According to HSE06 hybrid DFT, T′-La2CuO4 (I4/mmm) has a minimum optical phonon frequency ω_min at the Γ point (imaginary modes negative) of 122.9 1/cm. According to r2SCAN+rVV10, ScSrSb (P4/nmm, No. 129) has a volume of 29.8 Å^3/atom. According to r2SCAN meta-GGA, AlBeZnLiS4 (Pc, No. 7) has an electron DOS mass of 0.33 m0, a hole density-of-states effective mass of 1.51 m0, a minimum energy separation to the next conduction band for states near the CBM of 0.40 eV, an electron effective mass in the lightest direction of 0.22 m0, an electron effective mass in the heaviest direction of 0.46 m0 and a magnitude of the exchange splitting of the conduction band edge of 0.00 eV. At the r2SCAN meta-GGA level, PtSc6As2Se3 (C2/m, No. 12) shows a spectral position of the reflectivity minimum of 600 nm and a R at the reflectance dip of 28 %. At the r2SCAN meta-GGA level, a neutral Sn vacancy in RhSn (P213) (Sn-rich) shows a ΔE_f without atomic relaxation of 2.98 eV and a net moment change of 0.0 Bohr magnetons. According to r2SCAN+rVV10, the (131) surface of WYB4 (Cmmm, No. 65) has a work function of 4.07 eV. According to GGA-PBEsol, V3TaZn6O16 (Cm, No. 8) has a hole effective mass (harmonic mean over directions) of 1.644 m0, a shear modulus (VRH average) of 44.45 GPa, a Hill Young's modulus E_H of 118.9 GPa, a maximum phonon frequency at Γ (simulation cell) of 872.7 1/cm, a formation energy referenced to the Cmce phases of Zn3V2O8 and Zn3Ta2O8 of -0.477 meV per atom and a VRH Poisson's ratio of 0.337. According to GGA-PBEsol, AgAuSn (R-3m) (remark: without LO-TO splitting) has a highest Γ-point phonon frequency of 181 1/cm. At the r2SCAN+rVV10 level, ordered Cs0.5Rb0.5Te0.5Se1.5 (C2/m, No. 12) shows a principal EFG component V_zz at the Cs site of 6.64 ×10²¹ V/m², a η of the EFG at Cs of 0.21, a Cs quadrupolar coupling constant C_Q (absolute value) of 0.550 MHz, a maximum cesium nuclear quadrupole resonance (NQR) frequency of 0.117 MHz, a principal EFG component V_zz at the Rb site of 4.58 ×10²¹ V/m² and a η of the EFG at Rb of 0.58. At the r2SCAN meta-GGA level, AlHfSc14 (Amm2, No. 38) shows a total spin moment (SOC included) of 1.38 μB per formula unit. At the r2SCAN meta-GGA level, AlWSi (P3212, No. 153) shows a volume-normalized absorption cross section of a small nanosphere in water (400–700 nm) of 7.5 μm²/μm³ and a volume-normalized absorption cross section of a small nanosphere in water (700–1350 nm) of 4.2 μm²/μm³. At the r2SCAN+U shifted to the HSE06 gap level, V4FeO12 (P1, No. 1) shows a long-wavelength refractive index of 2.13, an electronic contribution to the dielectric constant of 4.52, a refractive index at 589 nm of 2.23, a long-wavelength Δn of 0.179, a Δn at 589 nm of 0.231 and a threshold energy for direct absorption of 1 per micrometer of 2.85 eV.